Computed values

## orthorhombic BaLa₂NbN₄ [Cmcm]
HSE results
computed electronic band gap: 0.00 eV

## monoclinic MgMnP₄O₁₂ [C2/c]
r2SCAN+U results
Mg-projected ⟨ω_ph⟩: 304 cm⁻¹
Mn-projected ⟨ω_ph⟩: 200 cm⁻¹
P-projected ⟨ω_ph⟩: 643 cm⁻¹
O-projected ⟨ω_ph⟩: 531 cm⁻¹

## rhombohedral Ca₂Hg₅Cd₅O₁₀(OH)₂Cl₂ [R3m]
HSE06+D3 results
computed electronic band gap E_g with SOC included: 2.41 eV
energy relative to competing phases: 27 meV atom⁻¹

## cubic Na [Im3̄m]
revTPSS results
remark: from a calculation that gave no moduli
elastic stiffness constant C44: 5.9 GPa
elastic stiffness constant C66: 5.9 GPa
measured: C44 4.19 GPa (single crystal, 299 K, adiabatic)

## hexagonal CoTi₃S₆ [P6₃22]
HSE results
computed electronic band gap: 0.00 eV
measured: Co0.3333TiS2 (alloy): band gap 0 eV (a metal, no gap)

## triclinic BaLa₂Si₂₈N₄₀ [P1]
r²SCAN results
bulk modulus B: 169 GPa

## Al3CrO6 [Pc]
r2SCAN+U results
elastic stiffness constant C11: 453 GPa
elastic stiffness constant C12: 131 GPa
elastic stiffness constant C13: 154 GPa
elastic stiffness constant C22: 468 GPa
elastic stiffness constant C23: 170 GPa
elastic stiffness constant C33: 421 GPa

## tetragonal V₄GaGe [P4/mmm]
MS0 results
remark: doubtful: it includes the strain energy of another functional's geometry
formation energy: -0.33 eV atom⁻¹

## tetragonal ZrTi₂Pd [P4/mmm]
r²SCAN results
number of 4d electrons per zirconium atom in filled states: 3.3
Zr 4d-band center vs. E_F (occupied states): -1.44 eV
number of 3d electrons per titanium atom in filled states: 2.8
Ti 3d-band center vs. E_F (occupied states): -1.47 eV
number of 4d electrons per palladium atom in filled states: 9.2
Pd 4d-band center vs. E_F (occupied states): -4.06 eV

## trigonal Ba₂MgF₆ [P3̄m1]
r²SCAN results
mean atomic volume: 14.3 Å3/atom

## cubic LiAsF₆ [Fm3̄m]
GGA-PBEsol results
softest optical mode frequency at q = 0 (negative if unstable): -48.27 cm⁻¹

## monoclinic ZnBe₂Se₃ [Cc], pair of Be_Zn and Zn_Be antisite defects, charge: 0
r²SCAN results
swap energy ΔE_swap for two nearby atoms: 0.07 eV

## rhombohedral ZnCr₂TiO₆ [R3]
r2SCAN+U and HSE06 results
frequency of the strongest IR mode: 474 cm⁻¹
integrated intensity of the strongest infrared absorption band: 2685 km/mol
ΣI_IR: 9832 km/mol
highest longitudinal-optic (LO) polar mode frequency: 764 cm⁻¹

## Sr2InGaS5 [Cmc21]
r²SCAN results
nearest-neighbour bond length d(Ga–S): 2.23 Å
nearest-neighbour bond length d(In–S): 2.50 Å
nearest-neighbour bond length d(Sr–S): 2.98 Å

## trigonal RuCu₃Al₆ [P3m1], silicon atom occupying an aluminum lattice site (site 3 of 6), site fraction 1/24
r²SCAN results
length of lattice vector a: 4.119 Å
c-axis lattice parameter: 10.04 Å
average distance from the impurity site to the 11 nearest atoms: 2.685 Å
volume change per atom: -0.640 %

## YCuMnGe2 [I-4m2], -1.5% uniaxial strain along [110]
MACE-MPA-0 (machine-learned potential) results
softest optical mode frequency at q = 0 (negative if unstable): 96.98 cm⁻¹